DFT results

compound, symmetry, functional, result
tetragonal SnGaAgO4, I-4, SevenNet-0 (machine-learned potential), cell volume V 237.3 Å³; number of atoms in the cell 14; volume per atom 16.95 Å³
tetragonal RhMgBa, P4/nmm, r2SCAN meta-GGA, cell volume V 157.6 Å³; number of atoms in the cell 6